formula  symmetry  system  theory  onset of strong absorption (10 per μm) [eV]  reflectance at 589 nm [%]  refractive index at 589 nm  extinction coefficient at 589 nm  refractive index at 193 nm  extinction coefficient at 193 nm
LuNbO$_4$  I4$_1$/amd  -  hybrid DFT (HSE06)  6.655  10.32  1.947  0.000  2.603  0.094
K$_2$CAs$_2$  I4/mmm  -  hybrid DFT (HSE06)  2.158  27.41  3.172  0.271  1.942  0.989
Na$_5$InF$_8$  R$\bar{3}$m  R$\bar{3}$m before relaxation  sX-LDA  8.678  1.737  1.304  0.000  1.392  0.000
Fr$_2$TeCl$_6$  Fm$\bar{3}$m  +2.4% isotropic strain within the (110) plane  MGGAC  3.562  9.862  1.916  0.000  1.775  1.906
CaMg$_2$NBi  P4/mmm  at the lattice parameters of CaMg$_2$NSb  hybrid DFT (HSE06)  1.938  33.38  3.632  0.594  1.398  1.991
Y$_3$GaO$_6$  Cmc2$_1$  at 5 gigapascals  DFT (r2SCAN)  5.433  11.10  1.999  0.000  2.522  0.531
RbMgBO$_3$  P2$_1$3  neutral missing oxygen atom (VO), 24-atom simulation cell  DFT (PBEsol)  2.998  8.310  1.810  0.000  1.875  0.303
Pb$_6$S$_2$SeTe$_3$  C2/m  -0.75% isotropic strain within the (001) plane  MN12-SX  2.001  49.10  5.591  0.707  0.841  1.711